First-principles data

C2H8Co3O10S2 [P21/c] / r²SCAN+rVV10 / effective electron mass in the b direction 13 m0
TiAl(101) on MoO2(−101) (tugarinovite structure) / r²SCAN+rVV10 (remark: this method failed its lab check) / work of separation W_sep 3.54 J m⁻² / metal–substrate work of adhesion W_a (not exceeding 2σ_metal) 3.54 J m⁻² / angle of contact 43 deg
amorphous Si26.1B8.7O65.2 / r²SCAN+rVV10 (remark: a learned potential made the glass; the cells have voids) / phonon heat capacity C_v(100 K) in the harmonic approximation 0.276 kJ/(kg K) / phonon heat capacity C_v(150 K) in the harmonic approximation 0.425 kJ/(kg K) / phonon heat capacity C_v(200 K) in the harmonic approximation 0.553 kJ/(kg K) / phonon heat capacity C_v(250 K) in the harmonic approximation 0.664 kJ/(kg K) / phonon heat capacity C_v(300 K) in the harmonic approximation 0.759 kJ/(kg K) / phonon heat capacity C_v(400 K) in the harmonic approximation 0.909 kJ/(kg K)
trigonal AlGaAg [No. 156] / DFT (r2SCAN) / enthalpy of formation 0.0 eV/atom
monoclinic Ir2Ti(100) surface [No. 12] / DFT (r2SCAN) / E_surf 2.4 J m⁻²
trigonal Pt2Sc3 [No. 164] / mBEEF / N(E) within ~0.2 eV of E_F 0.501 states/eV per atom
orthorhombic BaZn2B2O6 [No. 19], temp. 300 K / DFT (r2SCAN) / 50% thermal conductivity accumulation frequency 36 cm-1 / 90% thermal conductivity accumulation frequency 130 cm-1
orthorhombic WPuC2 [No. 62] / DFT (r2SCAN) / magnetic moment 0.0 μB per atom